Computed values

According to r2SCAN+U with the RPA's correction, a neutral O vacancy defect in tetragonal barium tungstate has an energy to create a vacancy of the most electronegative constituent (RPA-corrected) of 5.37 eV.